Simulation summary

With r2SCAN meta-GGA, we obtain for tetragonal CuAu6In (space group P4/mmm, tetragonal) a hull distance of 21 meV/atom, a cohesive energy E_c of 3.42 eV/atom, a density of states at the Fermi energy of 0.30 per eV per atom, an unrenormalised electronic heat capacity coefficient of 5.76 mJ/(mol K²), a crystal density of 16.34 g/cm^3 and a ΔH_f (incl. SOC) of -0.074 eV/atom.

Calculations on Ca3Fe2O7 (space group P21) with r2SCAN, harmonic, at constant volume yield a C_v (r2SCAN, harmonic, T = 298 K) of 244 J/(mol K).